- AuSbAsBr (space group R3m): PBE+D3(BJ) unit cell volume (hexagonal axes) 351.0 Å³, number of atoms in the cell 12
- ZrNi₂P₂ (space group I4/mmm): HSE12s volume of the unit cell 126.6 Å³, number of formula units Z 2
- K2S2O7 (space group C2): GGA-PBE volume of the unit cell 391.4 Å³, number of formula units Z 2
- PbCdSe₂ (space group P4/mmm): r²SCAN cell volume 105.3 Å³, number of atoms in the cell 4
- Zn₂InAs₂ (space group I4/mmm): GGA-PBEsol volume of the unit cell 204.2 Å³, number of atoms in the cell 10
- LiFe₆Si₂Ge₂ (space group R3m): GGA-PBEsol conventional cell volume (hexagonal axes) 394.3 Å³, number of formula units Z 3, volume per atom 11.95 Å³
- rocksalt lithium iodide: GGA-PBE volume of the unit cell 218.3 Å³, number of atoms in the cell 8, volume per atom 27.29 Å³
- chalcopyrite magnesium silicon arsenide (space group I4̄2d): r²SCAN volume of the unit cell 374.2 Å³, number of formula units Z 4
- τ-boride V₂Co₂₁B₆: r²SCAN volume of the unit cell 1114 Å³, number of formula units Z 4, volume per atom 9.600 Å³
- cubic tungstia: GGA-PBE unit cell volume (4 atoms) 56.37 Å³, volume per atom 14.09 Å³
- Cu₂SnGeO₆ (space group R3): GGA-PBE cell volume (hexagonal axes) 329.5 Å³, number of formula units Z 3
- CoNi2Al4 (space group P4/mmm): r²SCAN cell volume (Z = 1) 91.14 Å³
- KNaBaCu₄O₈ (space group Amm2): r2SCAN+U unit cell volume 438.6 Å³, number of formula units Z 2
- chalcopyrite copper indium disulfide (space group I4̄2d): PET-MAD-S 1.6 (machine-learned potential) cell volume V (Z = 4) 339.4 Å³
- Cu2CdSnSe3Te (space group Amm2): r²SCAN conventional cell volume 831.6 Å³, number of atoms in the cell 32
- Sn₃GeO₈ (space group R3̄): GGA-PBEsol cell volume V (hexagonal axes) 378.0 Å³, number of formula units Z 3
- V₂MnFe (space group P4/mmm): r²SCAN unit cell volume 53.04 Å³, number of atoms in the cell 4
- NaBi₃O₄Cl₂ (space group Amm2): r2SCANh volume of the conventional unit cell (Z = 2) 367.8 Å³
- BaSrZr2O6 (space group Amm2): SevenNet-l3i5 (machine-learned potential) conventional cell volume 302.5 Å³, number of formula units Z 2
- Rb₂NaAlCl₆ (space group Fm3̄m): r2SCAN+rVV10 cell volume 1005 Å³, number of atoms in the cell 40, volume per atom 25.12 Å³
- Cu₂AgSn₂ (space group P3m1): SevenNet-l3i5 (machine-learned potential) unit-cell volume 95.70 Å³, number of formula units Z 1, volume per atom 19.14 Å³
- KLiTe (space group P4/nmm): mBEEF unit cell volume (6 atoms) 178.0 Å³
- Ti₆Zn₂Al₃In (space group I4mm): r²SCAN cell volume V 389.2 Å³, number of formula units Z 2
- SnSi11 (space group Cm): GGA-PBEsol unit cell volume (Z = 2) 506.1 Å³